First-principles data

## Ag2PuCl6 (space group C2/m, #12)
PET-OMat-S (machine-learned potential) results
lowest optical phonon frequency at Γ (imaginary shown as negative): 26.80 cm-1

## Tl3NbSe4 (space group I-43m, #217)
r2SCAN+rVV10 and r2SCAN results
Fröhlich polaron constant α of conduction electrons: 2.74
electron polaron binding energy Ep: 37 meV
electron polaron mass: 2.1 m_0
αh: 2.18
polaronic binding energy of a hole: 30 meV
m* (hole polaron): 1.1 m_0

## Lu4Hf3O12 (space group P-1)
DFT (r2SCAN) results
5d orbital population per Lu atom (occupied states): 1.2
centre of gravity of the occupied Lu 5d states with respect to the top of the valence band: -2.79 eV
4f orbital population per Lu atom (occupied states): 14
centre of gravity of the occupied Lu 4f states with respect to the top of the valence band: -1.52 eV
5d orbital population per Hf atom (occupied states): 1.7
centre of gravity of the occupied Hf 5d states with respect to the top of the valence band: -3.22 eV

## Zr5Al3 (space group I4/mcm, #140)
DFT (r2SCAN) results
first-neighbor distance r(Al–Al): 2.68 Å
first-neighbor distance r(Zr–Zr): 2.68 Å
shortest Zr–Al distance: 2.90 Å